Calculated properties

| Crystal | Symmetry | System | Theory | Remark | Result |
|---|---|---|---|---|---|
| bcc sodium(100)/tetragonal dimolybdenum boride (001), lattice match 4 | - | - | r2SCAN+rVV10 | - | work of interfacial separation 1.31 J/m²; shortest interfacial contact distance 2.93 angstrom; contact potential difference Φ(Na) − Φ(Mo2B) -2.27 eV |
| calcium gallate (CaGa2O4) | Pna2_1, No. 33 | - | DFT-r2SCAN | - | C44 29.1 GPa; C55 52.1 GPa; C66 36.2 GPa |
| CrOF | P2_1/c, No. 14 | - | r2SCAN+U | - | bulk/shear modulus ratio 2.09; compressional wave velocity 7.62 km/s; transverse wave speed cT 4.12 km/s; average speed of sound 4.60 km/s; Debye temperature TD 627 K; minimum lattice thermal conductivity κ_min 1.9 W m⁻¹ K⁻¹ |
| BaNdZn3GaO7 | P6_3mc, No. 186 | - | DFT-r2SCAN | - | shear modulus 37.0 GPa; modulus of elasticity 101 GPa; Poisson's coefficient ν 0.36; density ρ 5.84 g/cm³; bulk modulus 123 GPa; universal elastic anisotropy index 0.05 |
| GdCoC | P42/mmc | (101) surface | DFT-r2SCAN | - | WF 2.90 eV |
| potassium silver carbonate (KAgCO3) | Ibca, No. 73 | Si substitutional on C (SiC), 1-in-4 replacement | DD-RSH-CAM | - | calculated widest gap in the density of states around EF 5.421 eV; calculated energy gap between occupied and unoccupied states 5.421 eV |
| Sc3Hf2TaCo6 | Cmmm, No. 65 | - | SevenNet-l3i5 (machine-learned potential) | - | formation energy from the elements -0.41 eV per atom |
| post-perovskite CaPtO3 | - | conduction electrons | r2SCAN + SOC | - | (S²σ/τ)_max at T = 300 K 26 ×10¹⁰ W/(m K² s); (S²σ/τ)_max at T = 600 K 53 ×10¹⁰ W/(m K² s); (S²σ/τ)_max at T = 900 K 70 ×10¹⁰ W/(m K² s) |
| orthorhombic Ba2SiO4 | Pnma | N on O's site, site 4c at 0.49 0.25 0.58 | r2SCAN with HSE06 band edges | - | zero-phonon line for electron capture in charge state 0 3.70 eV; structural relaxation energy after a defect of charge 0 captures an electron 1.25 eV; average phonon energy for electron capture in charge state 0 58 meV; HR factor S, lower limit (e⁻ capture, charge state 0) 21.7; free-to-bound emission peak (radiative electron capture, initial q = 0) 2.45 eV |
| Hf3PtS2Se6 | P2/m, No. 10 | [010] axis strained uniaxially by -0.5% | HSE06+D3 | - | maximum first-shell bond length around platinum 2.555 angstrom; mean lateral strain ε_lat 0.090 % |
| Gd4NCl5 | C2/m, No. 12 | - | DFT-r2SCAN | - | formation energy from the elements -2.13 eV per atom |
| trirutile-type nickel tantalate | - | at a temperature of 600 K | r2SCAN+U | - | phonon thermal conductivity 3.2 W m⁻¹ K⁻¹; isotopically pure lattice thermal conductivity 3.2 W m⁻¹ K⁻¹; polycrystalline lattice thermal conductivity (100 nm grain size) 2.8 W m⁻¹ K⁻¹; thermal diffusivity of the lattice 0.94 mm²/s; volumetric specific heat at constant volume 3.37 MJ/(m³ K); heat-capacity-weighted relative anharmonic linewidth (% of phonon frequency) 7.4 |
| Ni4Pd5 | Immm, No. 71 | - | DFT-r2SCAN | metallic, and in good metals electrons carry most of the heat | bulk/shear modulus ratio 2.67; compressional wave velocity 5.01 km/s; transverse wave speed cT 2.51 km/s; average speed of sound 2.81 km/s; Debye temperature TD 353 K; minimum lattice thermal conductivity κ_min 0.99 W m⁻¹ K⁻¹ |
| (C4N2S6F4)(AsF6)2 | P-1, No. 2 | - | r2SCAN+rVV10 | - | minimum carbon–nitrogen bond distance d_min 1.28 angstrom; minimum carbon–fluorine bond distance d_min 1.34 angstrom; minimum nitrogen–sulfur bond distance d_min 1.60 angstrom; minimum arsenic–fluorine bond distance d_min 1.73 angstrom; minimum carbon–sulfur bond distance d_min 1.74 angstrom; shortest S–S distance 2.04 angstrom |
| Ba3Au9Sn2 | Immm, No. 71 | - | DFT-r2SCAN | - | Re(ε) at 633 nm -8.2; dielectric loss factor ε″ at 633 nm wavelength 18 |
| Ti3Sn2V(PO4)6 | R3, No. 146 | - | DFT-HSE06 | - | maximum absolute site-projected moment within V spheres 1.54 Bohr magnetons; maximum absolute site-projected moment within Ti spheres 0.69 Bohr magnetons |
| ScCo2RhB | P4/mmm, No. 123 | - | DFT-r2SCAN | - | principal EFG component Vzz at the Sc site 1.24 ×10²¹ V/m²; η of the EFG at Sc 0.00; modulus of the scandium nuclear quadrupole coupling e²Qq/h 6.58 MHz; highest Sc NQR frequency 1.41 MHz; principal EFG component Vzz at the Co site -7.11 ×10²¹ V/m²; η of the EFG at Co 0.05 |
| CaRu2GeSi | I4mm, No. 107 | - | DFT-r2SCAN | - | principal EFG component Vzz at the Si site 3.80 ×10²¹ V/m²; η of the EFG at Si 0.00 |
| TiSn7O16 | Immm, No. 71 | Nb substitutional on Ti (NbTi) | r2SCAN with HSE06 band edges | further charges may be stable | ZPL energy for hole capture by the 0 charge state 2.62 eV; E_rel (h⁺ capture at q = 0) 0.74 eV; ⟨ħω⟩ (h⁺ capture, initial q = 0) 81 meV; S (Huang–Rhys, lower bound) for h⁺ capture at q = 0 9.2; emission maximum assuming radiative hole capture by a center of charge 0 1.88 eV |
| Be4Ga5Al3O16 | P-1 | - | DFT-r2SCAN | - | density ρ 4.93 g/cm³; E_compound − E_competing phases -5 meV atom⁻¹; cohesive energy (E_coh) 5.74 eV per atom |
| Ca2NbVO6 | P21/c | - | r2SCAN+U and HSE06 | - | electronic dielectric constant 4.79; lattice contribution to the static dielectric constant 21.9; optical refractive index 2.19; birefringence Δn 0.032; R (below Eg) 0.139; optical polarizability 15.5 Å³ per formula unit |
| CsBiSnI6 | P312, No. 149 | - | DFT-HSE06 | - | calculated smallest valence-to-conduction band separation at the same k-point 2.77 eV; calculated band gap including spin-orbit coupling 1.77 eV; calculated SOC-corrected minimum direct gap 1.80 eV |
| MnPt2Ni2 | C2/m | - | PBEsol+DMFT | - | maximum dynamically screened moment of a d shell in the paramagnetic state 3.590 Bohr magnetons; largest instantaneous d-shell moment m_inst 3.744 Bohr magnetons |
| Ti2PdZn5 | I4/mmm, No. 139 | - | DFT-r2SCAN | - | fractional change in magnetic moment per fractional change in volume 0.81; bulk modulus 122 GPa |
| Mg4RhPtSi2 | P-6m2, No. 187 | - | DFT-r2SCAN | - | temperature coefficient of resistance (TCR) at 300 K 0.39 % per K; 77 K resistivity 0.99 micro-ohm cm; lowest 8 nm nanowire resistivity among the three axes at 300 K 14 micro-ohm cm; electronic mean free path λ at T = 300 K weighted by contribution to the current 26 nm; Drude lifetime τD at T = 300 K 26 fs; electronic thermal conductivity from the Wiedemann–Franz law at 300 K 91 W m⁻¹ K⁻¹ |
| trifluoromethyl iodide (CIF3) | Cmce, No. 64 | - | r2SCAN+rVV10 | - | energy above hull (E_hull) 191 meV atom⁻¹; cohesive energy (E_coh) 3.70 eV per atom; density ρ 3.33 g/cm³; SOC-corrected formation energy -1.333 eV per atom |
| ordered Mg0.5Cd0.5Te | P-4m2, No. 115 | (001)-plane biaxial strain: -1.5% | PET-MAD-S 1.6 (machine-learned potential) | - | directionally averaged lattice thermal conductivity κL at 300 K 6.314 W m⁻¹ K⁻¹; lattice thermal conductivity κ⊥ (normal to c) at 300 K 6.474 W m⁻¹ K⁻¹; phonon thermal conductivity along the c-axis at 300 K 5.993 W m⁻¹ K⁻¹; orientation-averaged phonon thermal conductivity at 300 K for isotopically pure material 6.478 W m⁻¹ K⁻¹ |
| chalcopyrite lithium aluminum telluride | - | - | r2SCAN with the gap of HSE06, with independent particles | - | maximum principal index of refraction at λ = 1550 nm 2.42 |
| elpasolite K2LiInF6 | - | - | r2SCAN shifted to the HSE06 gap | - | direct-transition absorption onset at α = 10 × 10⁴ cm⁻¹ 8.43 eV; α_direct at λ = 589 nm 0.00 per μm; maximum theoretical PV efficiency for a 0.5-micrometer-thick absorber (direct absorption only) 0.0 % |
| YTaIr2Sb2 | Pmn2_1, No. 31 | - | DFT-r2SCAN | - | hole effective mass along [100] 0.33 m₀; hole effective mass along the c axis 0.73 m₀ |
| CdZn4Se2Te3 | R3m | -2% uniaxial strain along [1-100] | DFT-r2SCAN | - | cell volume per atom 27.2 Å³ per atom |
| Zr2NbRu5Si2 | P4/mbm | - | DFT-r2SCAN | - | Zr 4d orbital occupancy per atom 2.8; occupied Zr 4d band center relative to the Fermi level -2.94 eV; Nb 4d orbital occupancy per atom 3.9; occupied Nb 4d band center relative to the Fermi level -3.27 eV; Ru 4d orbital occupancy per atom 7.4; occupied Ru 4d band center relative to the Fermi level -3.12 eV |